Simulation summary

At the r²SCAN with HSE06 band edges level, a Sc$_{\mathrm{Ca}}$ center in cotunnite-type CaF$_{2}$ shows a charge-state transition level (1+/0) referenced to the VBM of 7.84 eV, a charge-state transition level (1+/0) under the CBM of 2.18 eV, a charge-state transition level (0/1-) referenced to the VBM of 9.30 eV, a charge-state transition level (0/1-) under the CBM of 0.72 eV and a charge-state transition level (1-/2-) referenced to the VBM of 9.91 eV.

At the HSE06 level, a V$_{\mathrm{Ag}}$ center in tetragonal ordered AgIn$_{0.5}$Ga$_{0.5}$Se$_{2}$ (space group I$\bar{4}$) (site 2c at 0 0.5 0.25) shows a charge-state transition level (0/1-) referenced to the VBM of 0.05 eV and a charge-state transition level (0/1-) under the CBM of 1.13 eV.

According to DD-RSH-CAM, a N$_{\mathrm{O}}$ center in tetragonal LaAgOTe (space group P4/nmm) has a charge-state transition level (0/1-) referenced to the VBM of 0.03 eV and a charge-state transition level (0/1-) under the CBM of 2.67 eV.

According to HSE06, a Ru$_{\mathrm{i}}$ center in tetragonal perovskite PbTiO$_{3}$ (remark: further charges may be stable) has a charge-state transition level (4+/3+) referenced to the VBM of 0.60 eV, a charge-state transition level (4+/3+) under the CBM of 2.52 eV, a charge-state transition level (3+/2+) referenced to the VBM of 0.97 eV, a charge-state transition level (3+/2+) under the CBM of 2.15 eV, a charge-state transition level (2+/1+) referenced to the VBM of 1.39 eV and a charge-state transition level (2+/1+) under the CBM of 1.73 eV.

At the r²SCAN level, the Ti$_{\mathrm{Al}}$-Si$_{\mathrm{Al}}$ complex in AlN shows a charge-state transition level (2+/1+) referenced to the VBM of 2.58 eV, a charge-state transition level (1+/0) referenced to the VBM of 3.82 eV and a charge-state transition level (0/1-) referenced to the VBM of 4.83 eV.

At the HSE06 level, a V$_{\mathrm{Ga}}$ center in monoclinic CuGaTeS (space group Cc) (remark: further charges may be stable) shows a charge-state transition level (1-/2-) referenced to the VBM of 0.60 eV, a charge-state transition level (1-/2-) under the CBM of 1.03 eV, a charge-state transition level (2-/3-) referenced to the VBM of 1.13 eV and a charge-state transition level (2-/3-) under the CBM of 0.49 eV.

At the DD-RSH-CAM level, a V$_{\mathrm{O}}$ center in trigonal SrAs$_{2}$O$_{6}$ (space group P$\bar{3}$1m) shows a charge-state transition level (2+/1+) referenced to the VBM of 4.81 eV, a charge-state transition level (2+/1+) under the CBM of 2.80 eV, a charge-state transition level (1+/0) referenced to the VBM of 5.04 eV, a charge-state transition level (1+/0) under the CBM of 2.56 eV, a charge-state transition level (0/1-) referenced to the VBM of 5.91 eV and a charge-state transition level (0/1-) under the CBM of 1.69 eV.

At the r²SCAN with HSE06 band edges level, a Cu$_{\mathrm{Ge}}$ center in trigonal SrCu$_{2}$GeS$_{4}$ (space group P3$_{2}$21) shows a charge-state transition level (2-/3-) referenced to the VBM of 2.06 eV and a charge-state transition level (2-/3-) under the CBM of 0.33 eV.

According to r²SCAN with HSE06 band edges, Li on Zn's site in AgZnPO4 (space group P21) (site 2a at 0.48 0.69 0.17) (remark: further charges may be stable) has a charge-state transition level (0/1-) referenced to the VBM of 1.73 eV and a charge-state transition level (0/1-) under the CBM of 2.17 eV.

According to r²SCAN+rVV10 with HSE06 band edges, a F$_{\mathrm{S}}$ center in orthorhombic ordered BaSe$_{0.8}$S$_{0.2}$ (space group Immm) has a charge-state transition level (1+/0) referenced to the VBM of 2.80 eV and a charge-state transition level (1+/0) under the CBM of 0.04 eV.

At the HSE06 level, an O$_{\mathrm{I}}$ center in orthorhombic RbI$_{3}$ (space group Pnma) (site 4c at 0.34 0.25 0.35) (remark: further charges may be stable) shows a charge-state transition level (1+/1-) referenced to the VBM of 1.15 eV and a charge-state transition level (1+/1-) under the CBM of 1.43 eV.

According to DD-RSH-CAM, a V$_{\mathrm{S}}$ center in pyrite-type RuS$_{2}$ (space group Pa$\bar{3}$) has a charge-state transition level (2+/1+) referenced to the VBM of 0.41 eV, a charge-state transition level (2+/1+) under the CBM of 1.23 eV, a charge-state transition level (1+/0) referenced to the VBM of 0.62 eV and a charge-state transition level (1+/0) under the CBM of 1.03 eV.